Simulation summary

crystal	symmetry	functional	result
Sc2Fe3Al	R-3m	r2SCAN	unit cell volume (hexagonal axes, Z = 3) 275.9 Å³; volume per atom 15.33 Å³
Rb3NaU2Se6	C2/m	r2SCAN+rVV10	unit cell volume 745.2 Å³; number of formula units Z 2
ordered Fe5Ga0.5Al2.5	I422	r2SCAN	unit cell volume (32 atoms) 404.2 Å³
Li4Ag4SeS3	Cm	vdW-DF-C09	unit cell volume 436.3 Å³; number of formula units Z 2
alpha-Zr	P63/mmc	PBEsol	unit cell volume (2 atoms) 44.93 Å³; volume per atom 22.46 Å³
Cu2HgSiS2Te2	Fmm2	HSE06	unit cell volume 763.1 Å³; number of formula units Z 4
SrAs	C2/m	r2SCAN	unit cell volume (Z = 8) 539.0 Å³
Ag2Sc2ZrS6	P-31m	r2SCAN	unit cell volume 226.9 Å³; number of formula units Z 1